We ran PBEsol+DMFT on ordered Mn₃Si₁.₅Ge₀.₅ (R3m) (pressure: 12 GPa) and found that its Sommerfeld constant is 39.065 mJ/(mol K²).

When AlB2-type TiB₂ is calculated with PBEsol+DMFT, the Sommerfeld constant is 1.020 mJ/(mol K²). Measurements on TiB2 (P6/mmm) find a Sommerfeld coefficient of 1.08 mJ/(mol K²).

We ran PET-OMat, harmonic, at constant volume, on a structure that the potential relaxed and DFT didn't on NdZr₃Ta₂ (P4/nmm) and found that its lattice specific heat C_v at 298 K (harmonic phonons, ML potential) is 146.4 J/(mol K).

When Ag₂Te (P4/nmm) is calculated with r²SCAN, the convex hull distance ΔE_hull is 30 meV per atom, the cohesive energy is 2.74 eV/atom, the N(E_F) is 0.08 per eV per atom, the bare linear specific-heat coefficient γ_b is 0.57 mJ/(mol K²), the theoretical density is 8.41 g/cm^3 and the E_form (SOC) is -0.067 eV/atom. As measured, Ag2Te (P21/c) has a cohesive energy of 2.82 eV per atom (heats of formation) and a formation enthalpy of -37.2 kJ/mol (298 K). As measured, Ag2Te (hessite, P21/c) has a density of 8.4 g/cm³.

We ran PBEsol+DMFT on Ti6C2O (P42/mnm) and found that its Sommerfeld constant is 12.726 mJ/(mol K²).

We ran r2SCAN+rVV10 on amorphous 40.4ZnO–31.9GeO₂–21.3WO₃–6.4Ga₂O₃ (mol%) (remark: a learned potential made the glass) and found that its vibrational entropy S_vib at 300 K is 2.55 k_B per atom and its phonon zero-point energy is 71.3 meV per atom.

When Sc₂RhB₆ (Pbam) is calculated with r²SCAN, the convex hull distance ΔE_hull is 0.0 meV per atom, the cohesive energy is 6.41 eV/atom, the N(E_F) is 0.30 per eV per atom, the bare linear specific-heat coefficient γ_b is 6.48 mJ/(mol K²) and the theoretical density is 4.98 g/cm^3.

When TiFePtAl (F-43m) is calculated with r²SCAN, the convex hull distance ΔE_hull is 0.0 meV per atom, the cohesive energy is 5.42 eV/atom, the N(E_F) is 0.31 per eV per atom, the bare linear specific-heat coefficient γ_b is 2.92 mJ/(mol K²), the theoretical density is 9.73 g/cm^3 and the E_form (SOC) is -0.758 eV/atom.

When Mn₂Pt₆Zn (P4₂/mnm) is calculated with r²SCAN, the convex hull distance ΔE_hull is 47 meV per atom, the cohesive energy is 5.19 eV/atom, the N(E_F) is 0.49 per eV per atom, the bare linear specific-heat coefficient γ_b is 10.44 mJ/(mol K²), the theoretical density is 16.77 g/cm^3 and the E_form (SOC) is -0.496 eV/atom.

We ran r²SCAN on AgPdMoO5 (C2/c) and found that its convex hull distance ΔE_hull is 111 meV per atom, its cohesive energy is 4.51 eV/atom, its N(E_F) is 0.27 per eV per atom, its bare linear specific-heat coefficient γ_b is 5.04 mJ/(mol K²) and its theoretical density is 5.25 g/cm^3.

We ran r2SCAN+U on BiFeO₄ (I4₁md) and found that its heat capacity at constant volume (50 K) is 17.4 J/(mol K), its heat capacity at constant volume (100 K) is 48.6 J/(mol K), its heat capacity at constant volume (200 K) is 93.6 J/(mol K), its heat capacity at constant volume (298 K) is 117.0 J/(mol K), its heat capacity at constant volume (600 K) is 139.8 J/(mol K) and its heat capacity at constant volume (1000 K) is 145.8 J/(mol K).

We ran r2SCAN+rVV10 on InGa4Sb5 (R3m) and found that its heat capacity at constant volume (50 K) is 96 J/(mol K), its heat capacity at constant volume (100 K) is 175 J/(mol K), its heat capacity at constant volume (200 K) is 225 J/(mol K), its heat capacity at constant volume (298 K) is 238 J/(mol K), its heat capacity at constant volume (600 K) is 247 J/(mol K) and its heat capacity at constant volume (1000 K) is 248 J/(mol K).

When Nb2VMo (F-43m) is calculated with PET-OMAD-S (machine-learned potential), the min. optical phonon freq. at Γ (imag. as negative) is 167.3 1/cm, the linear CTE α_avg (300 K) is 7.785 10⁻⁶/K, the Grüneisen parameter at 300 K is 1.650, the constant-pressure heat capacity (Cp) at 300 K is 95.08 J/(mol K) and the entropy at 298.15 K is 127.32 J/(mol K).

We ran PBEsol+DMFT on Cu2VTeS3 (Cm) (-0.75% biaxial strain in the (001) plane) and found that its Sommerfeld constant is 11.844 mJ/(mol K²).

When Ti₃Pd₄Au (Pmma) is calculated with r²SCAN, the convex hull distance ΔE_hull is 82 meV per atom, the cohesive energy is 4.78 eV/atom, the N(E_F) is 0.63 per eV per atom, the bare linear specific-heat coefficient γ_b is 11.92 mJ/(mol K²), the theoretical density is 10.28 g/cm^3 and the E_form (SOC) is -0.547 eV/atom.

When La₂MgAlTe₅ (Cmc2₁) is calculated with r2SCAN+rVV10, the convex hull distance ΔE_hull is 93 meV per atom, the cohesive energy is 4.24 eV/atom, the N(E_F) is 0.25 per eV per atom, the bare linear specific-heat coefficient γ_b is 5.22 mJ/(mol K²), the theoretical density is 5.87 g/cm^3 and the E_form (SOC) is -1.285 eV/atom.